Calculated properties

compound & symmetry & theory & energy of formation [eV per atom] \\
\hline
YNbS$_{4}$ & C2/c & r²SCAN & -1.57 \\